Computed values

1. Hf2ZrCoIr2Al3 (Amm2): r²SCAN states at Fermi level with spin-orbit coupling 0.47 per eV per atom, cohesive energy with spin-orbit coupling 5.93 eV/atom
2. orthorhombic Ba6SbSe4 (Cmcm): r2SCAN+rVV10 states at Fermi level with spin-orbit coupling 0.12 per eV per atom
3. monoclinic Fe2Ni3Ir (P21/m): r²SCAN states at Fermi level with spin-orbit coupling 0.50 per eV per atom, cohesive energy with spin-orbit coupling 4.99 eV/atom
4. NiIrSb (P4/nmm): r²SCAN states at Fermi level with spin-orbit coupling 0.13 per eV per atom
5. tetragonal ordered Ni3Sn0.25Ge0.75 (P4/mmm): r²SCAN states at Fermi level with spin-orbit coupling 0.46 per eV per atom
6. tetragonal FePd12Sb3 (P4/mmm): r²SCAN states at Fermi level with spin-orbit coupling 0.45 per eV per atom
7. orthorhombic Y3CSb (Cmcm): r²SCAN states at Fermi level with spin-orbit coupling 0.65 per eV per atom
8. orthorhombic Hf4CoGa3 (Pmm2): r²SCAN states at Fermi level with spin-orbit coupling 0.54 per eV per atom
9. trigonal Hf2NbMn8Al (P3m1): r²SCAN states at Fermi level with spin-orbit coupling 0.73 per eV per atom, cohesive energy with spin-orbit coupling 4.13 eV/atom
10. In3TeSe3 (R-3): r2SCAN+rVV10 states at Fermi level with spin-orbit coupling 0.20 per eV per atom
11. monoclinic BaIr2Ge2 (P21/c): r²SCAN states at Fermi level with spin-orbit coupling 0.34 per eV per atom
12. monoclinic TiTaSe4 (P2/m): r2SCAN+rVV10 states at Fermi level with spin-orbit coupling 0.39 per eV per atom
13. Ca2Pt3Ga5 (Ibam): r²SCAN states at Fermi level with spin-orbit coupling 0.31 per eV per atom
14. rhombohedral Ca2YPt9 (R-3m): r²SCAN states at Fermi level with spin-orbit coupling 0.57 per eV per atom, cohesive energy with spin-orbit coupling 5.40 eV/atom
15. rhombohedral RhHf3S6 (R-3): r²SCAN states at Fermi level with spin-orbit coupling 0.32 per eV per atom, cohesive energy with spin-orbit coupling 5.63 eV/atom
16. hexagonal TmFe6Sn6 (P6/mmm): r²SCAN (remark: 4f levels left out) states at Fermi level with spin-orbit coupling 0.42 per eV per atom